DFT results

r2SCAN run on 1:2 ordered perovskite Ba3MgTa2O9, T = 300 K finished: cubic forces at classical thermal displacements percent of harmonic = 14, four phonon percent of heat carrying phonons scattering = 6, tunnelling percent of conductivity = 7
r2SCAN run on Mg8CoAg2 (Immm) finished: net moment = 0.00 μB/atom
r2SCAN run on HoRhGe (Pnma) finished: mean Bader basin volume (Ho) = 15.7 Å³, mean Bader basin volume (Rh) = 20.8 Å³, mean Bader basin volume (Ge) = 18.6 Å³
r2SCAN run on Pd3Se (Cmcm) finished: mean Bader charge (Pd) = 0.03 e, mean Bader charge (Se) = -0.09 e
r2SCAN run on Rb2Pu2O5 (P4/mmm) finished: nearest neighbours (Pu–O) = 2.14 Å, nearest neighbours (Rb–O) = 2.99 Å
r2SCAN run on NdZn5 (P6/mmm) finished: states at the Fermi level = 0.32 per eV per atom
r2SCAN+rVV10 run on C6H14Fe2N4O4Te2 (P-1) finished: hole mass (harmonic mean over directions) = 1.583 m_e
DD-RSH-CAM run on TmOI (P4/nmm), O antisite on the I site (O_I) (remark: 4f levels left out) finished: transition level above valence band (+1/-1) = 1.71 eV, transition level below conduction band (+1/-1) = 3.27 eV
r2SCAN+rVV10 run on a-(HfO2)0.5(ZrO2)0.36(MgO)0.14 (remark: a learned potential made the glass) finished: density = 7.344 g/cm³, Young's modulus = 139.872 GPa, mean coordination of the cations = 6.243, mean bond length = 2.105 Å, formation energy = -3.619 eV/atom
r2SCAN+U run on NaLiNi2F6 (R3) finished: energy above hull = 28 meV/atom, density = 3.97 g/cm³
r2SCAN + spin-orbit coupling run on Mg3TeSe2 (Cc), electrons finished: highest power factor over relaxation time (with a coefficient of at least 100 microvolt per K, 300 K) = 1.9 ×10¹⁰ W/(m K² s), highest power factor over relaxation time (with a coefficient of at least 100 microvolt per K, 600 K) = 15 ×10¹⁰ W/(m K² s)
HSE06 run on alpha-quartz SiO2 (P3221), Mg dopant on a Si site complexed with a P dopant on a Si site (Mg_Si–P_Si) (remark: the host may rearrange around Mg_Si–P_Si(+1); the host may rearrange around Mg_Si(0)) finished: binding energy (positive if they attract) (Mg_Si(0) + P_Si(+1) → Mg_Si–P_Si(+1)) = 1.06 eV
r2SCAN+U+rVV10 run on Mn5GeBr12 (C2/m) finished: magnetisation = 0.12 T
r2SCAN+rVV10 run on Nd5Mg2 (C2/c) finished: shear modulus = 16 GPa, Young's modulus = 41 GPa
r2SCAN+rVV10 run on SbTeSe3 (P21/m) finished: unscreened plasma energy of free electrons = 2.88 eV, least unscreened plasma energy over polarisations = 1.43 eV, lowest plasmon = 7.45 eV, sunlight absorbed by an opaque piece = 51 %, daylight through a 10 nm film = 40 %, width of hyperbolic range = 0.00 eV
PBEsol run on PbI2, sheet, biaxially strained in plane by -1% finished: hole mass (harmonic mean over directions) = 1.073 m_e, energy relative to the unstrained cell = 0.740 meV/atom, mean in-plane stress, positive in tension = -0.196 N/m